Computed values

| Crystal | Space group | System | Method | Remark | Result | observed |
|---|---|---|---|---|---|---|
| Ni5 Pt1 Zn6 | Cmmm | - | r2SCAN | - | interband contribution to ε_2 at 0.5 eV 20; interband contribution to ε_2 at 0.75 eV 19; interband contribution to ε_2 at 1 eV 22; interband contribution to ε_2 at 1.25 eV 22; interband contribution to ε_2 at 1.5 eV 19; interband contribution to ε_2 at 2 eV 15 | - |
| NbB2 on InAlAs2(001) | - | - | r2SCAN with HSE06 band edges | this method failed a lab check: a barrier's change between two contacts on one III–V crystal; this method failed a lab check: a barrier's change between two nitrides or other such compounds on Si or Ge | Schottky barrier Φ_n 0.569 eV; Schottky barrier Φ_p 0.791 eV | - |
| P-6m2 LiPd(10-11) on Pmc21 AlGaN2(010) [wurtzite (10-10)] | - | - | r2SCAN+rVV10 | this method failed a lab check: work of separation | work per unit area to separate the interface into two free surfaces 1.95 J/m^2 | - |
| melt-quenched amorphous In₀.₆₅W₀.₁₈Ge₀.₁₁Si₀.₀₆Ox | - | - | r2SCAN+rVV10 | a learned potential made the glass | harmonic lattice specific heat C_V at 500 K 0.428 J/(g K); harmonic lattice specific heat C_V at 600 K 0.443 J/(g K) | - |
| chalcopyrite CdSiAs₂ | - | temperature: 300, grain: 20, mass of: Cd, mass: 24.3 | Boltzmann equation in r2SCAN+rVV10, with Cd's mass set to 24.3 | - | orientation-averaged phonon thermal conductivity at 300 K from the Boltzmann transport equation using r²SCAN and a modified mass for one element 15.47 W m-1 K-1; largest eigenvalue of κ_lat (r2SCAN, phonon BTE, T = 300 K, one element's mass altered) 16.31 W m-1 K-1; lattice thermal conductivity along the least conductive direction at 300 K (BTE, r2SCAN, one element's atomic mass modified) 13.81 W m-1 K-1; lattice thermal conductivity anisotropy κ_max/κ_min at 300 K with one element's mass changed (BTE, r2SCAN) 1.18; κ_lat (avg., isotopically pure, 300 K, r2SCAN-BTE, mass of one element modified) 15.56 W m-1 K-1; mean phonon Γ/ω at 300 K (r2SCAN BTE, atomic mass of one species altered) 0.70 % | - |
| Al2 Cu2 S3 Se1 | C2 | uniaxial strain ε = -1% along [010] | PBEsol | - | softest optical mode frequency at q = 0 (negative if unstable) 72.07 1/cm | - |
| Ge(TeO3)2 | P21/c | at 600 K | r2SCAN | - | frequency below which phonons contribute 50% of κ_L in 100 nm grains 56 1/cm; frequency below which phonons contribute 90% of κ_L in 100 nm grains 143 1/cm | - |
| (11-20)-oriented Ag3 Bi1 Mg2 O6 surface | R-3c | - | r2SCAN | - | electron work function 5.44 eV | - |
| NiMn3Cl8 | C222 | - | r2SCAN+U shifted to the HSE06 gap | - | direct absorption onset at α = 1 μm⁻¹ 3.99 eV; calculated absorption onset energy minus bandgap 0.17 eV; direct absorption onset at α = 10 μm⁻¹ 5.70 eV; α_dir(589 nm) 0.00 per μm; ideal solar cell efficiency for a 0.5 μm thick absorber with direct absorption only 0.1 % | - |
| Nb3 S6 Sb2 | P6₃/mcm | - | r2SCAN | - | average volume of niobium atoms by Bader partitioning 12.9 Å³; average volume of antimony atoms by Bader partitioning 34.6 Å³; average volume of sulfur atoms by Bader partitioning 22.8 Å³ | - |
| Ni1 Sn2 Y1 | Cmcm | - | r2SCAN | - | Y 4d electron count per atom (filled states) 2.1; Y 4d-band center vs. E_F (occupied states) -2.44 eV; Ni 3d electron count per atom (filled states) 9.0; Ni 3d-band center vs. E_F (occupied states) -2.10 eV; Sn 5s electron count per atom (filled states) 1.3; Sn 5s-band center vs. E_F (occupied states) -8.19 eV | - |
| Mn2 Ti1 V1 | Fm-3m | - | r2SCAN | - | interband contribution to ε_2 at 3 eV 18; interband contribution to ε_2 at 5 eV 11 | - |
| C2/c LaNbO₄ (010)/P6₃mc ZnO (11-20) junction | - | - | r2SCAN+rVV10 with HSE06 band edges | - | E_v(LaNbO₄) - E_v(ZnO) -0.718 eV; E_c(LaNbO₄) - E_c(ZnO) 2.02 eV | - |
| Ba2PdCu3Sn4 | P-4m2 | - | r2SCAN | - | wavelength of the dip in reflectivity 510 nm; reflectance at the dip 37 % | - |
| P10 Zn7 | Fdd2 | phosphorus vacancy defect (Vac_P), Wyckoff position 16b at (0.04, 0.44, 0.86) | r2SCAN with HSE06 band edges | further charges may be stable | transition level (+1/-1) above E_v 0.93 eV; transition level (+1/-1) below E_c 1.18 eV | - |
| As2 Bi1 Sr2 | P4/mbm | - | r2SCAN+rVV10 | - | absolute value of the nuclear quadrupole coupling constant of bismuth 671 MHz; highest ν_NQR(Bi) 112 MHz; main component V_zz of the EFG tensor at As 19.8 ×10²¹ V/m²; As quadrupolar asymmetry parameter η_Q 0.07; absolute value of the nuclear quadrupole coupling constant of arsenic 149 MHz; highest ν_NQR(As) 74.4 MHz | - |
| (110)-oriented Cu4 Ni1 surface | I4/m | 7.9 Å slab | PBEsol+DMFT | - | largest lasting magnetic moment of any d shell in the paramagnetic regime 0.177 Bohr magnetons; maximum short-time (τ = 0) d-shell moment 0.958 Bohr magnetons; quasiparticle mass renormalisation 1.357 | - |
| Mg4 Se5 Zn1 | R3m | substitutional lithium on the zinc site (Li_Zn), at the allowed chemical potentials that minimize its formation energy | r2SCAN+rVV10 with HSE06 band edges | further charges may be stable | formation energy at the VBM for charge state 0 0.82 eV; formation energy at the VBM for charge state -1 1.67 eV | - |
| Ag3 Ca2 In2 | C2/m | - | r2SCAN | - | C44 29.8 GPa; C55 16.6 GPa; C66 19.8 GPa; C15 -1.3 GPa; C25 0.9 GPa; C35 3.3 GPa | - |
| C3 Mg2 | C2/m | +3% (100) biaxial strain, out-of-plane dimension fixed | r2SCAN | - | E_strain 13.53 meV atom⁻¹; mean in-plane normal stress in the tension-positive convention 6.210 GPa | - |
| Ca1 Ir2 La4 | Ima2 | - | r2SCAN | - | La 5d electron count per atom (filled states) 2.2; La 5d-band center vs. E_F (occupied states) -1.95 eV; La 4f electron count per atom (filled states) 0.2; La 4f-band center vs. E_F (occupied states) -2.17 eV; Ir 5d electron count per atom (filled states) 8.0; Ir 5d-band center vs. E_F (occupied states) -2.79 eV | - |
| CsCl-type TlBr | Pm-3m | - | HSE06 | - | calculated band gap E_g 2.46 eV | band gap 2.68 eV (CsCl type, indirect) |
| (110)-oriented F6 Ti1 V1 surface | Fm-3m | terminated by 2 F, with TiVF₂ beneath | r2SCAN+U | - | sphere-integrated magnetic moment of the topmost vanadium atoms 2.14 Bohr magnetons | - |
| Fe2 La2 O7 | Fd-3m | - | r2SCAN+U | - | ρ_calc 5.94 g/cc | - |
| Cr1 F5 In2 | C2/m | - | r2SCAN+U+rVV10 | - | absolute value of the nuclear quadrupole coupling constant of chromium 13.0 MHz; highest ν_NQR(Cr) 6.57 MHz | - |
| Al1 Pd1 Ti1 | P6₃/mmc | +2% (0001) biaxial strain, out-of-plane dimension fixed | PET-OMAD-S (machine-learned potential) | - | E_strain 13.01 meV atom⁻¹; mean in-plane normal stress in the tension-positive convention 6.638 GPa | - |
| Fe3 Hf2 Si1 | P6₃/mmc | - | r2SCAN with spin–orbit coupling | - | orbital magnetic moment of iron with spins along c 0.050 Bohr magnetons; orbital magnetic moment of iron with spins along the a axis 0.064 Bohr magnetons | - |
| Fe3 O12 P3 Sr1 | Imma | absolute temperature 600 K | r2SCAN+U | - | cubic force at classical thermal amplitudes (% of harmonic) 19; Γ_4ph as a percentage of Γ_total for heat-carrying phonons 11; percentage of κ_lat carried by phonon coherences 28 | - |
| Br6 Ca2 Pb1 | C2/m | (001) biaxial strain, ε = +2.4% | G0W0+BSE | - | lowest direct exciton binding energy 0.679 eV; E_X (lowest bright state) 4.310 eV; RI at 589 nm (incl. excitons) 2.040 | - |
| (101)-oriented Ba1 Sr4 Zn1 surface | P4/mmm | 11.6 Å slab | r2SCAN+SOC | - | specific surface energy 0.48 J/m^2 | - |
| Sr5PbSe6 | C2/m | - | r2SCAN+rVV10 | - | main component V_zz of the EFG tensor at Pb 0.25 ×10²¹ V/m²; Pb quadrupolar asymmetry parameter η_Q 0.20 | - |
| Br6 K1 Pu1 | R-3 | - | r2SCAN+U | - | net magnetic moment μ 0.00 Bohr magnetons per atom | - |